Calculated properties

Ti$_2$PtSe$_6$ [C2/m]
functional: HSE06+D3(BJ)
unit cell volume: 375.8 Å³
number of atoms in the cell: 18
volume per atom: 20.88 Å³

CeY$_2$O$_4$Cl$_2$ [I4/mmm]
functional: r²SCAN
unit cell volume (Z = 2): 283.1 Å³

NbB$_4$ [C2/m]
functional: PBE
unit cell volume: 83.30 Å³
number of formula units Z: 2
volume per atom: 8.330 Å³

Ca3GaGe3 [Imm2]
functional: r²SCAN
unit cell volume: 333.6 Å³
number of formula units Z: 2

InGa$_4$P$_3$As$_2$ [Imm2]
functional: HSE06
unit cell volume: 448.0 Å³
number of atoms in the cell: 20
volume per atom: 22.40 Å³

RbYF$_4$ [R-3m]
functional: SevenNet-l3i5+D3(BJ) (machine-learned potential)
unit cell volume (hexagonal axes): 311.6 Å³
number of atoms in the cell: 18

TaMnCo$_4$ [F-43m]
functional: r²SCAN
unit cell volume: 295.0 Å³
number of atoms in the cell: 24

NbSiC$_2$ [P6$_3$mc]
functional: PET-OMAD-S (machine-learned potential)
unit cell volume: 97.71 Å³
number of atoms in the cell: 8

TiRu3O8 [Immm]
functional: GFN1-xTB (tight binding)
unit cell volume: 246.0 Å³
number of formula units Z: 2

HfPdCuIn [F-43m]
functional: WC
unit cell volume (16 atoms): 265.6 Å³

SrYGa$_2$ [Amm2]
functional: PBEsol
unit cell volume (Z = 2): 211.5 Å³
volume per atom: 26.44 Å³

FrAu$_3$S$_2$ [P-3m1]
functional: r²SCAN+rVV10
unit cell volume: 171.0 Å³
number of formula units Z: 1

Sc$_4$Ag$_2$LiMg [Amm2]
functional: PBEsol
unit cell volume: 322.6 Å³
number of formula units Z: 2
volume per atom: 20.16 Å³

MgMnO$_2$ [C2/m]
functional: rigid-ion Morse (force field)
unit cell volume (8 atoms): 81.69 Å³
volume per atom: 10.21 Å³

CuTiSe$_2$ [P2$_1$/m]
functional: r²SCAN
unit cell volume (8 atoms): 153.3 Å³

FeCo$_4$Ge [C2/m]
functional: r²SCAN
unit cell volume (Z = 2): 137.8 Å³
volume per atom: 11.48 Å³